Ca3Cu2Sb3 (Cmcm) was studied in r2SCAN meta-GGA, where its average interband contribution to Im(ε) in the 800–2500 nm range equals 9.3.
Zr$_6$PdBi$_2$ (No. 189) was studied in r2SCAN meta-GGA, where its average interband contribution to Im(ε) in the 800–2500 nm range equals 34.